First-principles data

We ran r²SCAN+rVV10 on ZnTlLiCl₄ [#11] and found that its field gradient Vzz (Li) is 0.025 ×10²¹ V/m², its field gradient's asymmetry (Li) is 0.36, its quadrupole coupling size (Li) is 0.025 MHz, its highest NQR line (Li) is 0.013 MHz, its field gradient Vzz (Tl) is -3.28 ×10²¹ V/m² and its field gradient's asymmetry (Tl) is 0.69.
When CuMg₂Si₂ [#12] is calculated with r2SCAN meta-GGA, the field gradient Vzz (Cu) is 1.94 ×10²¹ V/m², the field gradient's asymmetry (Cu) is 0.62, the quadrupole coupling size (Cu) is 10.3 MHz and the highest NQR line (Cu) is 5.48 MHz.
When La12Ga5Al [Immm] is calculated with r2SCAN meta-GGA, the field gradient Vzz (Al) is -1.05 ×10²¹ V/m², the field gradient's asymmetry (Al) is 0.90, the quadrupole coupling size (Al) is 3.72 MHz and the highest NQR line (Al) is 0.998 MHz.